Simulation summary

compound & symmetry & theory & remark & bulk over shear modulus & longitudinal sound speed [km/s] & transverse sound speed [km/s] & mean sound speed [km/s] & Debye temperature [K] & minimum lattice thermal conductivity [W/(m K)] \\
\hline
cubic Cu2HoIn & Fm-3m, No. 225 & r2SCAN & metallic, and in good metals electrons carry most of the heat & 2.14 & 4.07 & 2.18 & 2.44 & 279 & 0.69 \\
double perovskite barium holmium tantalate & - & r2SCAN & - & 1.69 & 5.93 & 3.41 & 3.78 & 456 & 1.2 \\
monoclinic La2NiSn3 & Cm, No. 8 & r2SCAN & metallic, and in good metals electrons carry most of the heat & 2.13 & 3.83 & 2.06 & 2.30 & 231 & 0.51 \\
monoclinic Al2TiV6 & C2/m, No. 12 & r2SCAN & metallic, and in good metals electrons carry most of the heat & 1.80 & 6.55 & 3.70 & 4.12 & 503 & 1.3 \\
hexagonal BrOTl3 & P63/mmc, No. 194 & r2SCAN+rVV10 & - & 2.29 & 2.28 & 1.20 & 1.34 & 134 & 0.29 \\
hexagonal AuSbY & P63/mmc, No. 194 & r2SCAN & metallic, and in good metals electrons carry most of the heat & 2.27 & 3.70 & 1.95 & 2.18 & 223 & 0.50 \\
monoclinic rubidium dichromate (Rb2Cr2O7) & C2/c, No. 15 & r2SCAN & - & 2.18 & 3.12 & 1.66 & 1.86 & 212 & 0.53 \\
hexagonal Al6LaNi4 & P-6m2, No. 187 & r2SCAN & metallic, and in good metals electrons carry most of the heat & 1.95 & 6.28 & 3.46 & 3.86 & 466 & 1.2 \\
hexagonal Al3Sc5Y & P63/mcm, No. 193 & r2SCAN & metallic, and in good metals electrons carry most of the heat & 1.40 & 6.41 & 3.88 & 4.29 & 454 & 1.0 \\
orthorhombic La2SnZn5 & Cmcm, No. 63 & r2SCAN & metallic, and in good metals electrons carry most of the heat & 1.64 & 4.30 & 2.49 & 2.77 & 296 & 0.67 \\
orthorhombic Al2BiLaO6 & Imm2, No. 44 & r2SCAN & - & 1.51 & 6.45 & 3.83 & 4.24 & 567 & 1.6 \\
trigonal AgGaZn & P3m1, No. 156 & r2SCAN & metallic, and in good metals electrons carry most of the heat & 5.72 & 3.57 & 1.34 & 1.52 & 179 & 0.54 \\
monoclinic F6KRb2Sc & - & r2SCAN & - & 2.76 & 4.12 & 2.04 & 2.29 & 259 & 0.66 \\
tetragonal Ag3Cu2 & P4/nmm, No. 129 & r2SCAN & metallic, and in good metals electrons carry most of the heat & 3.70 & 4.01 & 1.78 & 2.01 & 243 & 0.69 \\
tetragonal LaTiY & P4/nmm, No. 129 & r2SCAN & metallic, and in good metals electrons carry most of the heat & 1.55 & 3.86 & 2.27 & 2.52 & 243 & 0.49 \\
tetragonal Ga6HfTa & P4/mmm, No. 123 & r2SCAN & metallic, and in good metals electrons carry most of the heat & 1.36 & 5.04 & 3.07 & 3.39 & 400 & 0.97 \\